LaNi$_4$Ag in #216 by GGA-PBEsol (remark: doubtful) -> electronic DOS in a window of about ±0.2 eV centered on the Fermi energy 1.082 states/eV per atom
Y$_3$GaN in #221, ε = +1.6% along [001], all other strain components zero by LDA -> electronic DOS in a window of about ±0.2 eV centered on the Fermi energy 0.348 states/eV per atom, E(ε) − E(0) 3.305 meV per atom, uniaxial stress σ (positive in tension) 3.345 GPa
TiNbSi$_2$As$_2$ in #99 by TM -> electronic DOS in a window of about ±0.2 eV centered on the Fermi energy 0.297 states/eV per atom
ZrNbGa in #139 by HSE06 -> electronic DOS in a window of about ±0.2 eV centered on the Fermi energy 0.695 states/eV per atom
YCo$_2$P$_2$ in #139, -1.6% biaxial strain parallel to (100) by GGA-PBEsol -> electronic DOS in a window of about ±0.2 eV centered on the Fermi energy 0.480 states/eV per atom, spin polarisation near the Fermi level -0.90 %, largest local spin magnetic moment μ$_{spin}$ 0.576 Bohr magnetons, E(ε) − E(0) 7.852 meV per atom, mean in-plane stress σ$_∥$ (positive = tensile) -6.092 GPa
HfIr$_4$Al$_3$ in #123 by GGA-PBEsol -> electronic DOS in a window of about ±0.2 eV centered on the Fermi energy 0.238 states/eV per atom, G$_{Hill}$ 109.0 GPa, aggregate Young's modulus Y (VRH) 284.0 GPa, elastic modulus C$_{11}$ 365.9 GPa, elastic modulus C$_{12}$ 164.4 GPa, elastic modulus C$_{13}$ 192.7 GPa
Co$_2$NiCu$_2$ in #166 by GGA-PBEsol -> electronic DOS in a window of about ±0.2 eV centered on the Fermi energy 0.868 states/eV per atom, spin polarisation near the Fermi level -62.30 %, G$_{Hill}$ 87.00 GPa, aggregate Young's modulus Y (VRH) 228.3 GPa, elastic modulus C$_{11}$ 354.9 GPa, elastic modulus C$_{12}$ 152.6 GPa
Eu$_2$BiSb$_2$ in #71, at p = 1 GPa by r²SCAN -> electronic DOS in a window of about ±0.2 eV centered on the Fermi energy 1.314 states/eV per atom, spin polarisation near the Fermi level 76.88 %, largest local spin magnetic moment μ$_{spin}$ 6.468 Bohr magnetons
BaSrZn$_2$SiGe in #156 by r²SCAN+SOC -> electronic DOS in a window of about ±0.2 eV centered on the Fermi energy 0.213 states/eV per atom
Zr$_3$Cr$_2$C$_2$N$_3$ in #160 by GGA-PBEsol -> electronic DOS in a window of about ±0.2 eV centered on the Fermi energy 0.430 states/eV per atom, spin polarisation near the Fermi level 27.06 %, largest local spin magnetic moment μ$_{spin}$ 2.236 Bohr magnetons
Ge3Si3C4 in R3m by LDA -> electronic DOS in a window of about ±0.2 eV centered on the Fermi energy 0.214 states/eV per atom
Ba$_2$IrPdIn$_4$(010) in #38, 9.0 Å thick layer by HSE06 -> electronic DOS in a window of about ±0.2 eV centered on the Fermi energy 0.405 states/eV per atom